Calculations on γ′-vanadium pentoxide (temperature: 900, bands: hse06, carriers: electrons, doping: 19) with AMSET without the carriers' screening of phonons (r²SCAN's bands fitted to HSE06's, with spin-orbit coupling) yield a fraction of electron scattering due to polar phonons in the pure crystal at 900 K of 99 %.

Calculations on ZrSn2Se4 (space group C2/m, monoclinic) with AMSET without the carriers' screening of phonons (r²SCAN's bands fitted to HSE06's, with spin-orbit coupling) yield a fraction of electron scattering due to polar phonons in the pure crystal at 900 K of 96 %, a thermoelectric power factor (PF) anisotropy ratio, best/worst axis, with electron doping optimised for the best axis (AMSET, T = 900 K) of 116.5, an AMSET-calculated best-axis power factor (PF) at 900 K, maximized over electron concentration of 26.2 μW/(cm K²), a σ (AMSET, ne = 10¹⁹ cm⁻³, T = 900 K) of 8 S/cm and a μn from AMSET at 900 K and 10¹⁹ electrons/cm³ of 5 cm²/(V s).